Within r2SCAN meta-GGA, an Al_Zn-Al_Zn pair in zinc-blende ZnS is found to have a lowest energy found relative to the nearest-neighbour configuration for defects 5.39 Å apart in charge state +2 of -0.16 eV.
A Se_S-O_S pair in molybdenite (MoS2) [P6_3/mmc] was studied in r2SCAN meta-GGA, where its lowest energy found relative to the nearest-neighbour configuration for defects 4.44 Å apart in charge state 0 equals 0.02 eV and its lowest energy found relative to the nearest-neighbour configuration for defects 4.77 Å apart in charge state 0 equals 0.02 eV.